Simulation summary

Within HSE06, GeVO4 (Cmcm) is found to have a formation energy of -2.06 eV/atom.
PbFeBa2S6 (P4/mmm, tetragonal) was studied in r²SCAN, where its formation energy equals -1.00 eV/atom.